DFT results

| Formula | Theory | Remark | Result |
|---|---|---|---|
| trigonal MgBr₂(0001) on rhombohedral Bi₂Te₂Se(0001) | r2SCAN+rVV10 | - | ideal work of separation (W_sep) 0.185 J m⁻²; shortest distance across the interface 3.77 Å; dipole-induced potential shift at the interface -0.0625 eV |
| YF₃(001) (β-YF3 structure) with a Pb(001) overlayer | r2SCAN+rVV10 | this method failed a lab check: a work of adhesion's change between two substrates | separation work 0.37 J m⁻²; interfacial work of adhesion (bounded above by 2γ of the metal) 0.37 J m⁻²; contact angle (CA) 102 ° |